MACE-MPA-0 (machine-learned potential) predicts that Mg3HgSe2Te2 in Amm2, orthorhombic has a cell volume of 503.2 Å³ and a number of atoms in the cell of 16.
Stillinger-Weber (force field) predicts that CdZnSSe in P3m1, trigonal has a cell volume of 94.40 Å³ and a number of atoms in the cell of 4.
PET-MAD-S 1.6 (machine-learned potential) gives SrO2 in I4/mmm, tetragonal a cell volume of 83.80 Å³ and a number of formula units Z of 2.
r2SCAN meta-GGA predicts that Cd3Hg2ZnS6 in P3m1, trigonal has a cell volume of 295.4 Å³, a number of atoms in the cell of 12 and a volume per atom of 24.62 Å³.
r2SCAN meta-GGA gives Cu2IrGa in P4/mmm, tetragonal a cell volume (4 atoms) of 51.19 Å³.
PET-MAD-S 1.6+D3(BJ) (machine-learned potential) gives AlGaAs2 in Cm a cell volume of 360.8 Å³ and a number of atoms in the cell of 16.
r2SCAN meta-GGA predicts that Gd2FeCo2 in Immm, orthorhombic has a cell volume of 184.3 Å³ and a number of atoms in the cell of 10.
DFT (PBE) predicts that TiZrS3O in Amm2, orthorhombic has a cell volume of 221.7 Å³, a number of atoms in the cell of 12 and a volume per atom of 18.47 Å³.
r2SCAN+rVV10 predicts that Lu3Se2S2 in C2/m, monoclinic has a cell volume of 330.8 Å³, a number of formula units Z of 2 and a volume per atom of 23.63 Å³.
DFT (PBE) gives SrIrSn3 in I4mm, tetragonal a cell volume (10 atoms) of 264.4 Å³.
r2SCAN meta-GGA gives IrPt2Al2 in I4/mmm a cell volume of 141.6 Å³ and a number of formula units Z of 2.
PET-OMat-S (machine-learned potential) gives Cs3RbCl4 in Cmmm, orthorhombic a cell volume (16 atoms) of 683.2 Å³.